First-principles data

Within r²SCAN, intermetallic Ca₄Pd₃Au [P4/mmm] is found to have a V/N of 22.1 Å^3/atom. Within HSE, Nb2Ni [I4/mcm] (+1.6% biaxial strain in the (100) plane) is found to have a density of electronic states g(E) within roughly 0.2 eV on either side of the Fermi level of 0.827 states/eV per atom, a strain energy Es of 6.089 meV per atom and a direction-averaged in-plane stress σip (positive for tension) of 3.976 GPa. intermetallic Cu₂Zn [I4₁/amd] was studied in r²SCAN, where its ωp equals 8.80 eV, its root-mean-square Fermi velocity equals 11.5 ×10⁵ m/s, its ρ·λ equals 7.47 ×10⁻¹⁶ Ω m², its minimum plasma energy ħω_p equals 8.52 eV, its maximum Drude plasma frequency equals 8.93 eV and its resistivity × MFP along the best axis equals 7.36 ×10⁻¹⁶ Ω m². Within r²SCAN, intermetallic Fe₃ZnAl₄ [P4/mmm] is found to have a D(EF) of 0.45 per eV per atom. intermetallic TaIr₅Ga₄ [P4/mmm] was studied in r²SCAN, where its electronic density of states N(EF) with SO coupling equals 0.26 per eV per atom. PSbSnZn [I2₁2₁2₁] was studied in GW (G0W0 from HSE06), where its calculated band-gap energy equals 0.65 eV. Within HSE, aluminium monoselenide [P6₃/mmc] is found to have a calculated band-gap energy of 1.78 eV. Mg3Ga2Se6 [R3] (at 600 K) was studied in r2SCAN+rVV10, where its upper cut-off frequency enclosing 50% of the integrated spectral thermal conductivity κ(ω) equals 31 cm^-1 and its upper cut-off frequency enclosing 90% of the integrated spectral thermal conductivity κ(ω) equals 88 cm^-1. Within r²SCAN, TiNbP (titanium niobium phosphide) [Pnma] is found to have an elastic stiffness constant C11 of 315 GPa, an elastic stiffness constant C12 of 131 GPa, an elastic stiffness constant C13 of 91.2 GPa, an elastic stiffness constant C22 of 291 GPa, an elastic stiffness constant C23 of 123 GPa and an elastic stiffness constant C33 of 352 GPa. Within r²SCAN, a (0001)-oriented surface of CaC₆ (calcium carbide) [R3̄m] (terminated by a half-occupied layer of Ca over 6 C) is found to have a shift of the outer Ca atoms toward the vacuum, relative to the slab midplane of -0.03 angstrom. Within r²SCAN, BaAg(SeO3)2 [C2/c] (remark: without LO-TO splitting) is found to have a highest-frequency Γ mode without LO–TO splitting of 843 cm^-1. Within r²SCAN, intermetallic CaMgCu₁₇ [R3m] is found to have a n(Cu 3d) per atom summed over filled states of 9.8 and an EF-referenced center of mass of the occupied Cu 3d partial DOS of -3.08 eV.